DFT results

compound & symmetry & theory & remark & result \\
\hline
Sc$_5$Fe$_4$Pd & P4/mmm & GGA-PBEsol & - & unit cell volume 151.7 Å³; number of atoms in the cell 10 \\
Be2CdSSe2 & Cmc21 & PBE0 & - & unit cell volume 462.2 Å³; number of atoms in the cell 24 \\
Co$_2$P$_2$O$_7$ & P2$_1$/c & GGA-PBEsol & - & unit-cell volume (22 atoms) 233.2 Å³ \\
Mo$_3$S$_2$Te$_4$ & P3m1 & r2SCAN+rVV10 & - & cell volume (9 atoms) 206.4 Å³ \\
YCo2GeAs & Fmm2 & r²SCAN & - & volume of the conventional unit cell 314.1 Å³; number of formula units Z 4 \\
Mg$_2$FeH$_6$ & Fm-3m & GGA-PBEsol & - & unit cell volume 254.4 Å³; number of atoms in the cell 36 \\
CoVO$_4$ & Cmcm & r2SCANh & - & volume of the unit cell 252.0 Å³; number of formula units Z 4 \\
Hg$_2$NiWO$_6$ & R3 & r2SCAN+U & - & volume of the conventional unit cell (hexagonal axes, 60 atoms) 859.2 Å³ \\
KBeBO$_3$ & P6$_3$/m & r2SCAN+rVV10 & - & volume of the conventional unit cell (12 atoms) 147.8 Å³ \\
Mg$_2$Cd$_3$O$_5$ & R3m & SevenNet-0 (machine-learned potential) & - & unit cell volume (hexagonal axes, 30 atoms) 452.7 Å³ \\
FrPdS$_2$ & Cmcm & PET-MAD-S 1.6 (machine-learned potential) & doubtful: it relaxed to a cell whose proportions differ from the given one's by over 8% & volume of the conventional unit cell (16 atoms) 579.8 Å³ \\
CsCu$_3$CdF$_{12}$ & R-3m & r²SCAN & - & unit cell volume (hexagonal axes, Z = 6) 1669 Å³ \\
MoB$_2$ & P6$_3$/mmc & GGA-PBE & - & cell volume V (Z = 4) 110.8 Å³; volume per atom 9.233 Å³ \\
Ge$_2$BiSbS$_5$ & Cm & PET-MAD-S 1.6 (machine-learned potential) & - & conventional cell volume 449.7 Å³; number of atoms in the cell 18 \\
InGa$_3$AsSb$_3$ & Cm & r²SCAN & - & unit-cell volume 461.9 Å³; number of formula units Z 2; volume per atom 28.87 Å³ \\
Pt$_2$Pb$_3$ & P-3m1 & vdW-DF2 & - & unit cell volume (Z = 1) 145.1 Å³ \\
As$_4$Te$_3$S$_3$ & Pc & r2SCAN+rVV10 & - & volume of the unit cell 542.2 Å³; number of atoms in the cell 20; volume per atom 27.11 Å³ \\
CuGaO$_3$ & Ibca & r²SCAN & - & unit-cell volume 788.0 Å³; number of atoms in the cell 80 \\
Ni$_3$Ru$_5$Ge$_2$Si$_2$ & Pm & MACE-MPA-0 (machine-learned potential) & - & cell volume V (12 atoms) 153.0 Å³ \\
Ta$_5$Mo$_3$ & C2/m & r²SCAN & - & cell volume (Z = 2) 272.2 Å³; volume per atom 17.01 Å³ \\
SnGeO$_4$ & P2$_1$/c & MACE-MPA-0 (machine-learned potential) & - & unit cell volume 133.1 Å³; number of formula units Z 2; volume per atom 11.09 Å³ \\
ScLa & P-6m2 & LDA & - & unit cell volume 54.13 Å³; number of atoms in the cell 2 \\
SnGe$_4$S$_2$Te$_3$ & I4mm & GGA-PBEsol & - & unit cell volume 498.9 Å³; number of formula units Z 2 \\
Al2B2AsBi3 & C2 & r²SCAN & - & volume of the conventional unit cell 380.2 Å³; number of formula units Z 2; volume per atom 23.76 Å³ \\
Ti$_4$CrAl$_{15}$ & I4/m & GGA-PBEsol & - & volume of the unit cell 607.6 Å³; number of atoms in the cell 40; volume per atom 15.19 Å³ \\
ReGa$_2$ & P6$_3$/mmc & LDA & - & unit cell volume (6 atoms) 93.35 Å³ \\
V$_5$Mo$_3$ & Cmmm & AM05 & - & unit cell volume (16 atoms) 220.3 Å³ \\
Pb$_3$GeSe$_4$ & I4/mmm & rev-vdW-DF2 & - & volume of the unit cell 443.9 Å³; number of formula units Z 2; volume per atom 27.74 Å³ \\
Sc6TcPd5 & Cmmm & r²SCAN & - & cell volume V 422.4 Å³; number of formula units Z 2; volume per atom 17.60 Å³ \\
Sc$_3$Au$_2$Cu & P4/mmm & mBEEF & - & unit cell volume (Z = 1) 111.5 Å³; volume per atom 18.58 Å³ \\
Sr$_2$ThHfO$_6$ & P2$_1$/c & r²SCAN & - & unit-cell volume (20 atoms) 305.6 Å³ \\
CrCo$_2$Zn$_3$ & Cmmm & PET-OMat-S (machine-learned potential) & - & unit cell volume (12 atoms) 154.2 Å³ \\